1. In3AlCl6 [Cmc21]: r²SCAN+rVV10 atomic volume 31 Å^3/atom
2. C$_{10}$H$_{18}$O$_{4}$Sn$_{2}$ [P-1, No. 2], (01-1) slab, outermost layer H, subsurface 2 H (out of 3 H), C, a half layer of H, Sn, HC, H (out of 3 H), C, H, 2 H and H, from the bulk band edges: HSE06 surface IP 5.4 eV
3. ErPt$_{2}$Si$_{2}$ [P4/nmm, No. 129], (001) slab, outermost layer Er, subsurface Pt and, on the other side, outermost layer Si, subsurface 2 Pt: r2SCAN averaged surface energy E$_{surf}$ 1.78 J m⁻², mean direction-averaged surface stress (tensile positive) 0.1 N/m
4. CsAcSiO$_{4}$ [Pnma, No. 62]: r2SCAN atomic volume 16 Å^3/atom
5. CsLiPtF6 [P312], on the lattice of RbLiPtF6: r2SCAN average nearest-neighbor distance 2.045 angstrom, average Cs-site bond length (6 nearest neighbors) 2.804 angstrom
6. MnAl$_{2}$HfO$_{6}$ [R3, No. 146]: PBEsol (remark: not the ground state) Voigt–Reuss–Hill shear modulus 90.76 GPa, Young's modulus E in the Hill approximation 234.1 GPa, C$_{11}$ 366.9 GPa, C$_{12}$ 176.1 GPa, C$_{13}$ 98.43 GPa, C$_{33}$ 249.5 GPa
7. La$_{5}$AgAl$_{4}$ [P4/mmm, No. 123]: r2SCAN 5d-projected local density of states at the Fermi level per eV per lanthanum atom 0.57, 4f-projected local density of states at the Fermi level per eV per lanthanum atom 0.079, 4d-projected local density of states at the Fermi level per eV per silver atom 0.060, 3p-projected local density of states at the Fermi level per eV per aluminum atom 0.29
8. A15 Nb$_{3}$Te: r2SCAN bulk modulus K 176 GPa
9. SrPt$_{3}$Ge$_{2}$ [P6$_{3}$/mmc, No. 194]: r2SCAN 450 nm reflectance 41 %, 550 nm reflectance 55 %, 633 nm reflectance 54 %, 650 nm reflectance 56 %
10. Ia-3 Lu2O3(110) on P-43m Cu3TaSe4(110): r²SCAN+rVV10 work of separation 0.92 J m⁻², closest atomic contact across the interface 1.85 angstrom, interfacial dipole -1.07 eV
11. Cu$_{2}$(SeH)Se [C2/m, No. 12]: r²SCAN+rVV10 H-site V$_{zz}$ 1.64 ×10²¹ V/m², EFG asymmetry parameter η at the H site 0.02, magnitude of C$_{Q}$(H) 0.113 MHz, position of the highest-frequency peak in the hydrogen NQR spectrum 0.086 MHz
12. Sr$_{2}$Ir$_{3}$PdSb$_{4}$ [P-4m2, No. 115]: r2SCAN closest Ir–Sb contact distance 2.61 angstrom, closest Pd–Sb contact distance 2.68 angstrom, closest Sr–Ir contact distance 3.48 angstrom